Simulation summary

Task: estimate the r2SCAN result for orthorhombic MoThB₄ (space group Cmmm).
Answer: interband contribution to ε2 at 0.5 eV 30, interband contribution to ε2 at 0.75 eV 19, interband contribution to ε2 at 1 eV 20, interband contribution to ε2 at 1.25 eV 21, interband contribution to ε2 at 1.5 eV 20 and interband contribution to ε2 at 2 eV 16

Q: What does r2SCAN give for the (100) surface of cubic perovskite BaNbO3 (space group Pm-3m)?
A: The r²SCAN adsorption energy of H is -0.41 eV, the OH adsorption energy (r2SCAN) is -1.819 eV and the difference in adsorption energy (H minus OH) at the r2SCAN level is 1.41 eV.

Task: estimate the G0W0 with spin-orbit coupling result for tetragonal TiHfPb₂O₆ (space group I4mm).
Answer: calculated band-gap energy 3.33 eV

Task: estimate the r2SCAN+U result for Sr2ScMoO6 (space group P21/c).
Answer: heat of formation -3.12 eV per atom

Q: What does r2SCAN give for tetragonal Al₅PAs₄ (space group I4̄)?
A: The ρ_calc is 3.453 g/cc, the nearest-neighbor distance averaged over all atoms is 2.419 Å, the unit-cell parameter a is 8.912 Å, the unit-cell parameter c is 5.637 Å and the ⟨dNN⟩ (Al site, 4-fold coordination) is 2.441 Å.

Task: estimate the HSE06 result for tetragonal PtIrLaSi₂ (space group P4/nmm).
Answer: density of electronic states g(E) within roughly 0.2 eV on either side of the Fermi level 0.235 states/eV per atom

Task: estimate the r2SCAN+rVV10 result for triclinic C₁₁H₁₂N₂O₂ (space group P1̄).
Answer: m*_DOS (electrons) 22 m₀, CB effective density of states at room temperature 2.6e+21 cm^-3, energy separation to the next conduction band 0.00 eV, hole mass 32 m₀, mh* (DOS) 19 m₀ and NV (300 K) 2e+21 cm^-3

Q: What does r2SCAN+rVV10 give for P4/nmm BiOF(001) with a P6/mmm YB₂(112̄0) overlayer?
A: The shortest nearest-neighbor distance across the interface is 2.19 Å.

Task: estimate the r2SCAN+rVV10 with HSE06 band edges result for the Mo self-interstitial in orthorhombic MoWSe₄ (space group Cmm2).
Answer: number of unpaired electrons in the +1 charge state 1, number of unpaired electrons in the 0 charge state 0.00 and number of unpaired electrons in the -1 charge state 1

Q: What does r2SCAN+rVV10 with HSE06 band edges give for a vacant Mg site in tetragonal ZnCd₂MgSe₄ (space group I4̄) (remark: further charges may be stable)?
A: The no-phonon line energy for electron trapping by the defect in charge state -1 is 1.00 eV, the reorganisation energy λ for electron capture by a centre of charge -1 is 0.49 eV, the mean phonon energy of the q → q − 1 electron-capture transition with q = -1 is 15 meV, the S (Huang–Rhys, lower bound) for e⁻ capture at q = -1 is 33.7, the classical electron capture barrier for charge state -1 is 0.13 eV and the emission peak energy for radiative electron capture in charge state -1 is 0.50 eV.

Task: estimate the r2SCAN+rVV10 result for triclinic SnSO₄ (stannous sulfate) (space group P1̄).
Answer: electron m* at 18° relative to [11̄0] 1.1 m₀, electron m* at 22° relative to [101̄] 2.6 m₀ and electron m* at 5° relative to [111] 2.8 m₀

Q: What does r2SCAN with spin–orbit coupling give for C19H12N2O2S (space group P-1)?
A: The spin-orbit-induced spin splitting in the valence band is 0.00 meV, the k-linear spin-splitting coefficient of the valence band is 0.00 eV Å, the conduction-band spin splitting is 0.00 meV and the conduction-band spin-splitting coefficient α is 0.00 eV Å.

Q: What does r2SCAN+rVV10 give for monoclinic MgGeO₃ (magnesium metagermanate) (space group P2₁/m)?
A: The mh* (9° from a) is 2.2 m₀, the effective mass of holes at 9° to the ab-plane normal is 6.9 m₀ and the hole effective mass along b is 8.0 m₀.

Q: What does PBE give for covellite CuS (space group P63/mmc)?
A: The heat of formation is -0.20 eV per atom.
In the lab, it shows a formation enthalpy of -53 kJ/mol (hexagonal).

Task: estimate the r2SCAN result for tetragonal Al₃ZnAg₂ (space group P4/mmm).
Answer: ωp 8.20 eV, r.m.s. Fermi speed 11.8 ×10⁵ m/s, ρ0 × λ 9.00 ×10⁻¹⁶ Ω m², lowest Drude plasma frequency 7.43 eV, ωp,max 8.56 eV and resistivity–mean free path product along the best axis 8.37 ×10⁻¹⁶ Ω m²

Q: What does HSE06 with spin–orbit coupling give for holes in Rb2PtTe2 (space group Immm)?
A: The maximum power factor divided by relaxation time at room temperature is 15 ×10¹⁰ W/(m K² s), the maximum power factor divided by relaxation time at 600 K is 42 ×10¹⁰ W/(m K² s) and the maximum power factor divided by relaxation time at 900 K is 63 ×10¹⁰ W/(m K² s).

Q: What does r2SCAN+rVV10 give for Rb2SnAs2 (space group Ibam)?
A: The Vzz(Rb) is 4.49 ×10²¹ V/m², the EFG asymmetry (Rb) is 0.74, the magnitude of CQ(Rb) is 14.5 MHz, the highest Rb NQR frequency is 7.88 MHz, the Vzz(Sn) is -0.51 ×10²¹ V/m² and the EFG asymmetry (Sn) is 0.56.

Task: estimate the r2SCAN result for cubic AlCoPtMn (space group F4̄3m).
Answer: θD from elastic constants 406.6 K

Q: What does r2SCAN give for tetragonal AlNi₆Sb (space group P4/mmm)?
A: The net magnetization is 0.00 Bohr magnetons per atom.

Q: What does r2SCAN+rVV10 give for amorphous 53.8In₂O₃-30.8MgO-15.4SnO₂ (mol%) (remark: a learned potential made the glass)?
A: The density d is 6.22 g/cc.

Task: estimate the r2SCAN result for cubic potassium hexafluoroantimonate(V).
Answer: splitting of the top two valence bands 0.00 eV

Task: estimate the HSE06 result for B8P6SbAs (space group Amm2) (-3.6% uniaxial strain along [001], other dimensions held).
Answer: nearest-neighbor distance averaged over all atoms 1.949 Å, shortest center-to-vertex distance in the Sb coordination polyhedron 2.159 Å and maximum distance from Sb to its first-shell neighbors 2.160 Å

Task: estimate the r2SCAN result for orthorhombic Al₃Er₂Ge₄ (space group Cmce).
Answer: single-crystal elastic constant C44 61.2 GPa, single-crystal elastic constant C55 43.2 GPa and single-crystal elastic constant C66 47.7 GPa

Task: estimate the r2SCAN result for orthorhombic Zn₂ZrSc₂ (space group Cmcm).
Answer: Bader partial charge averaged over Sc sites 1.22 e, Bader partial charge averaged over Zr sites 0.42 e and Bader partial charge averaged over Zn sites -1.43 e